First-principles data

When La3SnSb (space group Cmmm) is calculated with r²SCAN+rVV10, the electric field gradient V_zz at the La site is 14.60 10²¹ V/m², the η_Q(La) is 0.26 and the highest ¹³⁹La NQR frequency is 15.48 MHz.